DFT results

Within DFT (PBEsol), AlNi3 [Fm-3m] (P = 6 GPa) is found to have a lowest optical phonon at the zone centre (negative if imaginary) of 205.6 cm⁻¹.
WTiC [P3m1] was studied in DFT (PBEsol), where its elastic Debye temperature equals 485.7 K.
cubic double perovskite AlSr2SbO6 was studied in DFT (PBE), where its shear modulus equals 102 GPa and its Young's modulus equals 251 GPa.
Within r2SCAN meta-GGA, TaScCa2O6 [P21/c] is found to have a density of 5.48 g/cm³, an energy above competing phases of -31 meV/atom and a cohesive energy of 6.82 eV/atom.
MoBa3N3H [P-6m2] was studied in HSE06 hybrid DFT, where its calculated band gap equals 0.00 eV.
The (010) surface of MgCdZn2Te4 [Cm] (6.6 Å film) was studied in DFT (PBEsol), where its mean distance to the nearest neighbour equals 2.641 Å, its distance between the film's outermost nuclei equals 4.918 Å and its shortest distance between two atoms equals 2.568 Å.
Within r²SCAN+U, VH2P3O10 [P21/c] is found to have a formation energy of -2.23 eV/atom.
Within r2SCAN meta-GGA, ZnBe4Fe [F-43m] is found to have a density of 4.71 g/cm³, a cohesive energy of 3.60 eV/atom and a states at Fermi level of 0.421 per eV per atom.
half-Heusler SnAuSc [F-43m] was studied in r2SCAN meta-GGA, where its shear modulus equals 51 GPa and its Young's modulus equals 131 GPa.
Within r²SCAN+U, CdVF6 [R-3] is found to have a density of 4.19 g/cm³ and an energy above competing phases of -20 meV/atom.
Pb3Br2F4 [P-3m1] was studied in r²SCAN+rVV10, where its formation energy equals -2.04 eV/atom.
Within DFT (PBE), half-Heusler PtHfGe (uniaxial strain ∥ [001]: +0.8%) is found to have a hole mass (harmonic mean over directions) of 0.319 m_e.
RuBi4Br2 [C2/m] was studied in r²SCAN+rVV10, averaged at 300 K, where its mean hole mass equals 3.21 mₑ.
the Zn2HgS2Se(100) surface [Imm2] (film thickness 3.9 Å) was studied in DFT (PBEsol), where its surface electron affinity equals 3.80 eV.
Within r²SCAN+D4, 1T-ZrSe2 [P-3m1] is found to have a formation energy of -1.58 eV/atom.
KBiTi2O6 [Pmma] was studied in DFT (PBEsol), where its density equals 5.74 g/cm³. When K0.5Bi0.5TiO3 (alloy, tetragonal, P4mm) is measured, the density is 5.77 g/cm³ (ceramic, 298 K, X-ray density, powder XRD Rietveld).
Rh4Ni7H4 [I4/mmm] was studied in r2SCAN meta-GGA, where its volume equals 9.2 Å³/atom.
TiMg3B8 [P6/mmm] was studied in DFT (PBEsol), where its calculated band gap equals 0.00 eV.
zinc-blende AlP [F-43m] (at 4.5 GPa) was studied in GFN1-xTB (tight binding), where its volume equals 20.3 Å³/atom.
Within CHGNet 0.3.0 (machine-learned potential), ScNaK2F6 [Fm-3m] (same cell size and shape as K2NaAlF6) is found to have a bulk modulus of 80 GPa.
AlScIn4N6 [Cm] was studied in DFT (PBE), where its longitudinal speed of sound in a polycrystal equals 6.029 km/s, its transverse speed of sound in a polycrystal equals 3.148 km/s and its elastic Debye temperature equals 427.3 K.
Within r²SCAN+rVV10, AuCs4I3 [Pm-3m] is found to have a magnetic moment of 0.00 μB/atom.
Within r2SCAN meta-GGA, VTa2SiC [Cmcm] is found to have a volume of 13.4 Å³/atom.
Within r2SCAN meta-GGA, RhHfGe [P-62m] is found to have a density of 12.02 g/cm³, an energy above competing phases of 9 meV/atom, a cohesive energy of 6.15 eV/atom and a states at Fermi level of 0.57 per eV per atom.
PtLa2CaGe2 [Cmcm] was studied in r2SCAN meta-GGA, where its calculated band gap equals 0.00 eV.
ThRe2Si2 [Imma] was studied in PET-OMat, where its rise of pressure for each kelvin at fixed volume and 300 K by a learned potential equals 3.04 MPa/K.
Ag [Fm-3m] ((001) plane strained biaxially by +1.5%, remaining dimensions unchanged) was studied in DFT (PBEsol), where its resistivity from phonons at 300 K (in the basal plane) equals 1.844 μΩ cm, its resistivity from phonons at 300 K (along c) equals 1.841 μΩ cm, its electron-phonon coupling constant λ equals 0.135 and its electrons' mean free path at 300 K equals 47.55 nm. In experiments on unstrained Ag (Fm-3m), the resistivity is 1.59 μΩ cm (bulk) and the electron–phonon coupling constant is 0.13 (recommended thermodynamic lambda).
Within r2SCAN meta-GGA, PdLaNaO3 [C2/m] is found to have a density of 6.17 g/cm³, an energy above competing phases of 39 meV/atom and a cohesive energy of 5.08 eV/atom.
perovskite PdRbF3 was studied in DFT (PBEsol), where its width W of the frontier d bands equals 3.48 eV, its strongest hopping in the frontier d bands equals 0.471 eV, its spread of the frontier d orbitals' levels equals 1.29 eV, its repulsion U in the frontier d bands by constrained RPA equals 6.0 eV, its Hund's coupling J in the frontier d bands by constrained RPA equals 0.40 eV and its ratio U/W of the frontier d bands by constrained RPA equals 1.73.
Be2CaP2 [P-3m1] was studied in DFT (PBEsol) (remark: doubtful), where its electron effective mass equals 0.42 m_e.
BaCeO3 [Pnma] was studied in r2SCAN meta-GGA, where its static dielectric constant equals 28.7.
KZn2(BO3)Cl2 [R32] was studied in HSE06 hybrid DFT, where its formation energy equals -1.97 eV/atom.